- Ga$_3$AlTeSe$_3$ (space group P3m1, trigonal): r2SCAN+D4 ρ 4.75 g/cc
- DyMnGe (space group Pnma): r²SCAN ρ 8.14 g/cc
- 4Hb-TaS2 (space group P63/mmc): optB86b-vdW ρ 7.14 g/cc, formation energy with respect to competing phases -5 meV atom⁻¹, electronic DOS g(E$_F$) 0.53 per eV per atom; vs measured: TaS2 (phase not stated): density 6.86 g/cm³
- In6GaSb7 (space group R3): r²SCAN ρ 5.585 g/cc, mean NN distance 2.773 Å, unit-cell parameter a 12.15 Å, c-axis length 11.25 Å, average Sb-site bond length (4 nearest neighbors) 2.813 Å
- Ta$_3$Nb$_4$Co$_6$ (space group R$\bar{3}$m, rhombohedral): r²SCAN ρ 11.3 g/cc
- CaFeMnGe$_2$ (space group I$\bar{4}$m2, tetragonal): r²SCAN ρ 5.477 g/cc, mean NN distance 2.611 Å, unit-cell parameter a 4.056 Å, c-axis length 10.91 Å, average Fe-site bond length (4 nearest neighbors) 2.476 Å
- amorphous silicon barium lanthanum oxynitride (Ba/(Si+Ba+La) = 0.2, La/(Si+Ba+La) = 0.1, N/(N+O) = 0.16): r2SCAN+rVV10 (remark: a learned potential made the glass) mass density 3.76 g/cc
- ErGaO3 (space group Pnma): r²SCAN ρ 8.81 g/cc, formation energy with respect to competing phases 28 meV atom⁻¹
- TbMgGa (space group P$\bar{6}$2m, hexagonal): r2SCAN+rVV10 ρ 6.28 g/cc, formation energy with respect to competing phases -55 meV atom⁻¹, electronic DOS g(E$_F$) 0.11 per eV per atom
- VRh4CuGa2 (space group P4/mmm): r²SCAN ρ 10.4 g/cc
- BaCa$_2$P$_2$ (space group P$\bar{3}$m1, trigonal): r²SCAN ρ 3.00 g/cc, formation energy with respect to competing phases -39 meV atom⁻¹, E$_{coh}$ 3.95 eV per atom
- Ag$_3$TaO$_4$ (space group P4$_1$22, tetragonal): r²SCAN ρ 8.39 g/cc, E$_{coh}$ 4.89 eV per atom
- Cs$_2$K$_5$O$_2$Br$_3$ (space group I4/mmm, tetragonal): r2SCAN+rVV10 ρ 3.23 g/cc, formation energy with respect to competing phases 0 meV atom⁻¹, E$_{coh}$ 2.99 eV per atom
- CsTi$_2$BiTe (space group I4mm, tetragonal): r²SCAN ρ 5.69 g/cc, formation energy with respect to competing phases 95 meV atom⁻¹, E$_{coh}$ 3.52 eV per atom, electronic DOS g(E$_F$) 0.21 per eV per atom
- amorphous In$_{0.08}$Sb$_{0.07}$Te$_{0.61}$Se$_{0.24}$: r2SCAN+rVV10 (remark: a learned potential made the glass) mass density 5.639 g/cc, tensile modulus 21.126 GPa, average coordination number Z 2.563, mean bond length 2.769 Å, formation energy relative to the pure elements -0.047 eV per atom
- Ca3Ag3Mg4F17 (space group Pmc21): r2SCAN+rVV10 ρ 4.37 g/cc, formation energy with respect to competing phases 31 meV atom⁻¹, E$_{coh}$ 4.81 eV per atom
- Zn4Si2O7(OH)2·H2O (space group Imm2): r²SCAN ρ 3.48 g/cc, formation energy with respect to competing phases 14 meV atom⁻¹, E$_{coh}$ 4.53 eV per atom; vs measured: density 3.5 g/cm³ (hemimorphite)
- Mg2CdO3 (space group P-6m2): r²SCAN ρ 4.508 g/cc, mean NN distance 2.077 Å, unit-cell parameter a 3.662 Å, c-axis length 13.26 Å, average Cd-site bond length (5 nearest neighbors) 2.191 Å
- amorphous In$_{0.73}$Ga$_{0.27}$O$_x$: r2SCAN+rVV10 (remark: a learned potential made the glass) mass density 6.43 g/cc
- amorphous Fe$_{0.69}$Ni$_{0.21}$Zr$_{0.1}$: r²SCAN (remark: a learned potential made the glass) mass density 7.779 g/cc, formation energy relative to the pure elements 0.029 eV per atom
- Cd$_3$SiO$_5$ (space group P4/nmm, tetragonal): r²SCAN ρ 6.35 g/cc, formation energy with respect to competing phases 1 meV atom⁻¹, E$_{coh}$ 4.32 eV per atom
- Zr$_5$Ge$_2$Bi$_2$ (space group Cmce, orthorhombic): r2SCAN+rVV10 ρ 8.59 g/cc, formation energy with respect to competing phases 2 meV atom⁻¹, E$_{coh}$ 5.54 eV per atom, electronic DOS g(E$_F$) 0.60 per eV per atom
- La$_{15}$AgCu$_{16}$O$_{48}$ (space group I4/mmm, tetragonal): r2SCAN+U ρ 7.19 g/cc, formation energy with respect to competing phases 47 meV atom⁻¹
- BaHf$_5$Sn$_3$ (space group P4/mmm, tetragonal): r²SCAN ρ 10.05 g/cc, formation energy with respect to competing phases 136 meV atom⁻¹, E$_{coh}$ 5.16 eV per atom, electronic DOS g(E$_F$) 0.82 per eV per atom